Computed values

Formula  Space group  System  Theory  Result
SnSr2S4  Ama2, No. 40  small hole polaron  r²SCAN+rVV10  polaron binding energy 0.26 eV; Et − Ev 0.94 eV; distortion energy E_dist 0.68 eV
SrCuBi  P63/mmc  -  derived from the RPA on the volume (on r²SCAN's orbitals)  ρ_RPA 7.35 g cm⁻³
In2Rh3Mn  P-3m1, No. 164  -  r²SCAN with spin–orbit coupling  spin magnetisation 0.58 T
Zr2Pt2AlSb  I-42d  at 600 K  r2SCAN  frequency at 50% cumulative lattice thermal conductivity for 100 nm grains 65 cm⁻¹; frequency at 90% cumulative lattice thermal conductivity for 100 nm grains 124 cm⁻¹
Hf2OS  P6_3/mmc, No. 194  -  WC  calculated Eg 0.0 eV
ordered Ta0.5Nb0.5P  Imm2, No. 44  -  r2SCAN  elastic shear modulus 122 GPa; elastic modulus 306 GPa; Poisson's ratio 0.25; density 8.80 g cm⁻³; bulk modulus of elasticity 203 GPa; elastic anisotropy index Aᵁ 0.34
In3Ag4MgLa2  P-4m2, No. 115  -  r2SCAN  Ag–In nearest-neighbor distance 2.66 angstrom; Mg–Ag nearest-neighbor distance 2.76 angstrom; La–In nearest-neighbor distance 3.49 angstrom
GaPt9Sc2  P4/mmm, No. 123  -  r2SCAN  DOS at EF with SOC 0.68 per eV per atom